First-principles data

NiAg2Zn5 (I4/mmm); r2SCAN; L* 81; colour parameter a* 0.00; b* coordinate in CIELAB colour space -2; chroma in the CIE L*a*b* colour space 2
Bi$_{2}$Pd$_{15}$Sr$_{2}$ (R-3m); r2SCAN; L* 82; colour parameter a* 0.00; b* coordinate in CIELAB colour space 3; chroma in the CIE L*a*b* colour space 3
tetragonal Ni2ErGe2 (I4/mmm, no. 139); r2SCAN; L* 69; chroma in the CIE L*a*b* colour space 3
AuB$_{5}$Pt$_{8}$ (C2/m); r2SCAN; L* 76; colour parameter a* 0.00; b* coordinate in CIELAB colour space 2; chroma in the CIE L*a*b* colour space 2
MgSeY$_{2}$ (R-3m); r²SCAN+rVV10; L* 75; colour parameter a* 1; b* coordinate in CIELAB colour space 2; chroma in the CIE L*a*b* colour space 2
V5Si3 (I4/mcm); r2SCAN; L* 78; colour parameter a* 0.00; b* coordinate in CIELAB colour space 3; chroma in the CIE L*a*b* colour space 3
La2ScPt4Ge3 (P-4m2); r2SCAN; L* 70; colour parameter a* 3; b* coordinate in CIELAB colour space -3; chroma in the CIE L*a*b* colour space 4
Zr3NbO (Pm-3m); r2SCAN; L* 81; colour parameter a* 2; b* coordinate in CIELAB colour space 1; chroma in the CIE L*a*b* colour space 2
CaIn$_{2}$PdPt (P4/nmm); r2SCAN; L* 84; colour parameter a* -2; b* coordinate in CIELAB colour space 12; chroma in the CIE L*a*b* colour space 12
Ru2CuZn (P4mm); r2SCAN; L* 84; colour parameter a* -1; b* coordinate in CIELAB colour space -1; chroma in the CIE L*a*b* colour space 1
In$_{3}$SeZr$_{5}$ (P6$_{3}$/mcm); r2SCAN; L* 75; colour parameter a* 0.00; b* coordinate in CIELAB colour space 2; chroma in the CIE L*a*b* colour space 2
CaMg$_{5}$ (Cmmm); r2SCAN; L* 93; colour parameter a* 0.00; b* coordinate in CIELAB colour space 3; chroma in the CIE L*a*b* colour space 3
CrIr$_{2}$Ni (Pmmm); r2SCAN; L* 86; colour parameter a* 1; b* coordinate in CIELAB colour space 2; chroma in the CIE L*a*b* colour space 2
GaO$_{2}$Pd (R-3m); r2SCAN; L* 62; colour parameter a* 3; b* coordinate in CIELAB colour space -5; chroma in the CIE L*a*b* colour space 6
Zr4GeC2Sb (P-6m2); r2SCAN; L* 75; colour parameter a* 1; b* coordinate in CIELAB colour space 1; chroma in the CIE L*a*b* colour space 2
AsTeU (P4/nmm); r²SCAN+rVV10; L* 65; colour parameter a* 2; b* coordinate in CIELAB colour space -3; chroma in the CIE L*a*b* colour space 3